{"compound": "rhombohedral CaEuPBr", "space_group": "R3m", "method": "r2SCAN+rVV10", "N(E_F) [per eV per atom]": 0.20}